| Formula | Symmetry | Case | Theory | Remark | Result |
|---|---|---|---|---|---|
| AgNb3O8 | Ibam | electrons | r2SCAN+SOC | - | S (300 K, doping 1e+18 cm⁻³) -615 uV/K; S (300 K, doping 1e+19 cm⁻³) -417 uV/K; S (300 K, doping 1e+20 cm⁻³) -221 uV/K; S (300 K, doping 1e+21 cm⁻³) -62 uV/K |
| La2OTe2 | #72 | - | r2SCAN+rVV10 | - | calculated VBM–CBM gap 0.54 eV |
| magnesium titanium nitride (MgTiN2) | #62 | negative charge carriers (e⁻) | r2SCAN+SOC | The undoped crystal's own electrons and holes change the coefficient by 10 μV/K or more up to 10¹⁸ per cm³ at 900 K, and the second set's often at heavier doping and lower temperature too. Those values hang on the gap, and on giving electrons and holes the same relaxation time. r2SCAN usually makes a gap too narrow. HSE06 gives these bands a gap of 1.65 eV | S (600 K, doping 1e+18 cm⁻³) -593 uV/K; S (600 K, doping 1e+19 cm⁻³) -396 uV/K; S (600 K, doping 1e+20 cm⁻³) -205 uV/K; S (600 K, doping 1e+21 cm⁻³) -65 uV/K |
| BaIr2Al2 intermetallic | #129 | - | DFT-r2SCAN | - | unscreened Drude ħω_p 3.70 eV; minimum Drude plasma frequency over polarization directions 2.74 eV; energy of the lowest-lying plasmon 12.01 eV; solar absorptance at zero transmittance 44 %; visible light transmission (VLT) through a 10 nm film 22 %; spectral extent of optical hyperbolicity 0.00 eV |
| Mg4ZnCd3Hg4 | P-43m | on the lattice of Mg4ZnCd3In4 | DFT-PBEsol | - | average DOS within approximately ±0.4 eV of the Fermi level 0.388 states/eV per atom |
| Fe3Rh12Cu intermetallic | #123 | - | DFT-r2SCAN | - | average Bader charge of Fe 0.79 e; average Bader charge of Rh -0.22 e; average Bader charge of Cu 0.26 e |
| Cu2InSeS2 | #9 | - | DFT-r2SCAN | - | selenium 4p band centre (filled states only, Fermi level at zero) -3.20 eV; n(S 3p) per atom summed over filled states 4.8; sulfur 3p band centre (filled states only, Fermi level at zero) -3.74 eV |
| Y2ZnFe3 | R-3m | - | MS1 | doubtful | E_form -0.05 eV/atom |